Compound	Space group	Functional	Result
MgMnF6	R-3	r2SCAN	volume of the conventional unit cell (hexagonal axes) 281.0 Å³; number of formula units Z 3
V2AgTlO7	C2	HSE06	volume of the conventional unit cell (Z = 2) 323.4 Å³
Cu3I2Br	Imm2	r2SCAN	volume of the conventional unit cell 308.8 Å³; number of atoms in the cell 12
Tc2ScY2Si3	Cmcm	r2SCAN	volume of the conventional unit cell (32 atoms) 606.7 Å³
Fe2Ca2Ge2C	C2/m	PET-OMat-S (machine-learned potential)	volume of the conventional unit cell (14 atoms) 237.1 Å³
WFeC	Pnma	r2SCAN	volume of the conventional unit cell 124.7 Å³; number of formula units Z 4
NaGd2CuS4	Cmcm	PBE	volume of the conventional unit cell 718.7 Å³; number of formula units Z 4
Ba3NiO5	I4/mcm	r2SCAN+U	volume of the conventional unit cell (Z = 4) 611.6 Å³
CdThNAs	R-3m	r2SCAN	volume of the conventional unit cell (hexagonal axes) 502.4 Å³; number of atoms in the cell 24
TaTiBa2O6	Fm-3m	PBEsol	volume of the conventional unit cell 521.6 Å³; number of atoms in the cell 40
PbSe	Pm-3m	PBEsol	volume of the conventional unit cell 50.95 Å³; number of formula units Z 1
Cs4NiO4	C2/m	HSE06	volume of the conventional unit cell 434.4 Å³; number of formula units Z 2
RhCuSbAs	P3m1	PBEsol	volume of the conventional unit cell (4 atoms) 69.82 Å³
Bi3VO7	P-1	r2SCAN	volume of the conventional unit cell (44 atoms) 687.7 Å³
AlInP2	Pmn21	PBE	volume of the conventional unit cell 188.3 Å³; number of formula units Z 2
rhombohedral lithium metaniobate	R3c	r2SCAN	volume of the conventional unit cell (hexagonal axes) 323.7 Å³; number of atoms in the cell 30